Computed values

crystal  space group  theory  result
Sr₂LaZn₂As₄  No. 12  r2SCAN+rVV10  visible light transmission (VLT) through a 10 nm film 42 %; hyperbolic bandwidth 0.62 eV; average interband ε₂ between 800 and 2500 nm 0.85
Zn₃GaO₄  No. 121  r2SCAN meta-GGA  visible light transmission (VLT) through a 10 nm film 98 %; hyperbolic bandwidth 0.00 eV; average interband ε₂ between 800 and 2500 nm 0.09
Sc2MgAl  Fm-3m  r2SCAN meta-GGA  visible light transmission (VLT) through a 10 nm film 23 %; average interband ε₂ between 800 and 2500 nm 28
Ca₈Mg  No. 139  r2SCAN meta-GGA  visible light transmission (VLT) through a 10 nm film 63 %; hyperbolic bandwidth 0.00 eV; average interband ε₂ between 800 and 2500 nm 22